Calculated properties

Crystal	Symmetry	Theory	Result
Pd3 S5 Se1	R3, rhombohedral	HSE06+D3(BJ)	volume of the conventional unit cell (hexagonal axes, Z = 3) 446.2 Å³
strontium calcium molybdenum nitride SrCa2MoN4	Pmn21, orthorhombic	r²SCAN	volume of the unit cell 279.9 Å³; number of atoms in the cell 16
NdCu2In	Fm-3m	r²SCAN	conventional cell volume (16 atoms) 306.2 Å³
Zn2AuAlS4	I-42m	HSE	conventional cell volume 326.7 Å³; number of formula units Z 2
O2 P1 Se2 Ta1	Pm, monoclinic	MACE-MPA-0 (machine-learned potential)	unit cell volume (Z = 1) 130.1 Å³; volume per atom 21.69 Å³
NbFeCo3Cu3 intermetallic	P-4m2, tetragonal	GGA-PBEsol	unit-cell volume 92.21 Å³; number of atoms in the cell 8; volume per atom 11.53 Å³
lithium iridium selenide LiIrSe2	P-3m1, trigonal	r2SCAN+rVV10	cell volume V 71.28 Å³; number of atoms in the cell 4
Ca2Au3Si	R-3m	GGA-PBEsol	volume of the unit cell (hexagonal axes) 352.4 Å³; number of formula units Z 3; volume per atom 19.58 Å³